Calculated properties

Q: What does r2SCAN give for BaPt2Si2 [C2/c]?
A: The mean ε2 over 800–2500 nm (interband only, no Drude term) is 20.

Q: What does r2SCAN give for BaCuTe2S4 [I-42m]?
A: The density of states at the Fermi level is 0.43 per eV per atom.

Task: estimate the r2SCAN result for TlPbYF6 [P42nm].
Answer: electric field gradient V_zz at Tl -8.52 ×10²¹ V/m², (V_xx − V_yy)/V_zz at the Tl site 0.94, electric field gradient V_zz at Pb 8.02 ×10²¹ V/m², (V_xx − V_yy)/V_zz at the Pb site 0.10, electric field gradient V_zz at Y -4.21 ×10²¹ V/m² and (V_xx − V_yy)/V_zz at the Y site 0.35

Q: What does r2SCAN give for YTi4Ru5 [P4/mmm]?
A: The density of states at the Fermi level is 0.27 per eV per atom.

Q: What does r2SCAN+rVV10 shifted to the HSE06 gap give for Ba2CuTeS5 [Cmc21]?
A: The calculated blueshift of the absorption onset from the bandgap is 0.26 eV, the optical absorption edge at 10 μm⁻¹ (direct transitions only) is 1.39 eV, the linear absorption coefficient (direct transitions, 589 nm) is 13 per μm and the ideal PCE at 0.5 μm absorber thickness (direct transitions only) is 25.5 %.

Task: estimate the r2SCAN+rVV10 result for TiN(100) on top of Rb2Te(111), coincidence cell 2 (remark: this method failed a lab check: work of separation).
Answer: work per unit area to separate the interface into two free surfaces 0.292 J m-2

Q: What does PBEsol give for ZnCuTeF [P4/nmm]?
A: The D(E) averaged from about 0.2 eV below to about 0.2 eV above E_F is 0.303 states/eV per atom, the second-order elastic constant C11 is 97.83 GPa, the second-order elastic constant C12 is 69.91 GPa, the second-order elastic constant C13 is 48.81 GPa, the second-order elastic constant C33 is 96.47 GPa and the second-order elastic constant C44 is -7.54 GPa.

Q: What does r2SCAN+rVV10 give for Ti3SbTe3 [P63/m]?
A: The compression modulus is 46 GPa.